First-principles data

With GW (G0W0@r2SCAN), we obtain for mercury chromite in I4₁/amd (-3% (100) biaxial strain) a theoretical VBM–CBM gap of 1.63 eV. With LDA, we obtain for Ru₄NiGe₅ in C2/m a theoretical VBM–CBM gap of 0.00 eV. With r2SCAN+SOC, we obtain for IrPt in I4₁/amd a theoretical VBM–CBM gap of 0.00 eV. Calculations on RbDyMo₂O₈ in P3̄m1 with HSE (remark: 4f levels left out) yield a theoretical VBM–CBM gap of 5.55 eV. With HSE, we obtain for TlAlGe₂O₆ in I4₁/a a theoretical VBM–CBM gap of 5.73 eV. With r²SCAN, we obtain for SrYAgIn in I4̄m2 a theoretical VBM–CBM gap of 0.00 eV. With HSE, we obtain for AuSe in C2/m a theoretical VBM–CBM gap of 0.98 eV. As measured, AuSe (C2/m) has a band gap of 0.7 eV (β, bulk). Calculations on K₃VO₃Se in R3c with HSE yield a theoretical VBM–CBM gap of 4.25 eV. With HSE, we obtain for Pr₂Ta₂O₇Cl₂ in C2/m (remark: 4f levels left out) a theoretical VBM–CBM gap of 4.66 eV. Calculations on Li4Ba3Sn8 in C2/m with r²SCAN yield a theoretical VBM–CBM gap of 0.00 eV. Calculations on V₄O₃F₅ in Cm with HSE yield a theoretical VBM–CBM gap of 0.94 eV. Calculations on CsAsSe₃ in P2₁/c with HSE yield a theoretical VBM–CBM gap of 2.14 eV. With AM05, we obtain for La₄As₂SbBi in P2/m (under uniaxial strain of +2.4% in the [100] direction) a theoretical VBM–CBM gap of 0.00 eV. With HSE, we obtain for Ce2AcCuN4 in Cmcm a theoretical VBM–CBM gap of 1.80 eV. Calculations on defect chalcopyrite zinc gallium sulfide in I4̄ with r²SCAN yield a theoretical VBM–CBM gap of 2.93 eV. With r2SCAN+rVV10, we obtain for MgCd2ZnSe4 in I-4 a theoretical VBM–CBM gap of 1.71 eV. Calculations on Fe₆Si₃N₂ in R3̄m (P = 6 GPa) with GGA-PBEsol yield a theoretical VBM–CBM gap of 0.00 eV. With vdW-DF3-opt2, we obtain for TaPt₂ in Cmcm a theoretical VBM–CBM gap of 0.00 eV. Calculations on FeNiRh₂Pt in P2₁/m with HSE yield a theoretical VBM–CBM gap of 0.00 eV. Calculations on Li₄YTaO₆ in C2 with r²SCAN yield a theoretical VBM–CBM gap of 4.84 eV. Calculations on a (001) slab of dipotassium hexabromoosmate in C2/m (t_film = 17.8 Å) with r²SCAN yield a theoretical VBM–CBM gap of 0.23 eV. Calculations on Sr₂Au₄AgSn₃ in P4̄m2 with PBEsol+U yield a theoretical VBM–CBM gap of 0.00 eV. Calculations on barium nickel trioxide in P6₃mc with DD-PBE0 yield a theoretical VBM–CBM gap of 2.90 eV. With r²SCAN, we obtain for HfTi₂C₂ in R3̄m a theoretical VBM–CBM gap of 0.00 eV.